DFT results

HSE06 run on Ti₆N (P3̄1m) finished: unit cell volume (7 atoms) = 106.2 Å³
r2SCAN run on Rb₂AgBrF₈ (Immm) finished: unit cell volume = 399.4 Å³, number of formula units Z = 2
r2SCAN run on TiP-type HfAs finished: volume of the conventional unit cell = 157.4 Å³, number of formula units Z = 4
HSE06 run on CsAgPbF₆ (P312) finished: unit cell volume (9 atoms) = 208.7 Å³
BLYP run on D023 zirconium trialuminide (I4/mmm) finished: cell volume V (Z = 4) = 289.6 Å³
r2SCAN run on Nb3Rh (Pm-3n) finished: unit cell volume = 136.3 Å³, number of atoms in the cell = 8
HSE06 run on NiSi (C2/m) finished: unit-cell volume = 99.09 Å³, number of atoms in the cell = 8
r2SCAN run on vacancy-ordered double perovskite cesium hexachlorotitanate finished: volume of the unit cell = 1106 Å³, number of formula units Z = 4
HSEsol run on Sc₁₅Mo₈ReO₄₈ (Fmm2) finished: unit cell volume = 3266 Å³, number of atoms in the cell = 288
r2SCAN run on Sn₂Cd₂ZnTe₅ (R3m) finished: unit cell volume (hexagonal axes, 30 atoms) = 1130 Å³, volume per atom = 37.67 Å³
PBEsol run on ScZrAg₄ (P4/mmm) finished: cell volume V = 108.9 Å³, number of atoms in the cell = 6
PBE run on Ta₂NbSi₉C₁₂ (P31m) finished: unit cell volume (Z = 1) = 276.1 Å³
PBEsol run on B2 rhodium aluminide finished: cell volume V = 26.27 Å³, number of formula units Z = 1
PBE run on CuPt-ordered In₂PAs finished: unit cell volume (hexagonal axes, 12 atoms) = 335.6 Å³
r2SCAN run on Li₃MgMn₄SiAs₃ (Pmm2) finished: unit-cell volume (12 atoms) = 206.3 Å³
PBEsol run on CuPt2NiAl4 (Cmmm) finished: cell volume (16 atoms) = 213.4 Å³, volume per atom = 13.34 Å³